[hybrid DFT (HSE06)] calcium chromium niobium oxide Ca2CrNbO6 (space group P2_1/c), XPS Cr 2p3/2 signal: binding energy relative to the valence band maximum = 573.44 eV
[DFT (r2SCAN)] BaNb2O6 (space group C2221), Ba 3d core level, reference: barium, in space group 229: binding energy relative to the valence band maximum = 778.01 eV, core-level shift = -2.49 eV, initial-state shift = -4.43 eV, final-state screening contribution to the chemical shift = 1.94 eV
[DFT (r2SCAN)] BiSb3Te6 (space group R-3m), XPS Te 3d signal, reference: NiTe2, in space group 164: binding energy relative to the valence band maximum = 572.43 eV, core-level shift = -0.19 eV, initial-state shift = -0.45 eV, final-state screening contribution to the chemical shift = 0.26 eV
[r²SCAN+U] magnesium indium molybdenum oxide MgInMoO4 (space group Imma), XPS Mg 2p3/2 signal: binding energy relative to the valence band maximum = 50.47 eV
[hybrid DFT (HSE06)] BeTe (space group F-43m), Be 1s core level: binding energy relative to the valence band maximum = 112.16 eV
[DFT (r2SCAN)] MgIn2GeN4 (space group I-42m), XPS N 1s signal, reference: TiN, in space group 225: binding energy relative to the valence band maximum = 395.16 eV, core-level shift = -2.01 eV, initial-state shift = -2.59 eV, final-state screening contribution to the chemical shift = 0.58 eV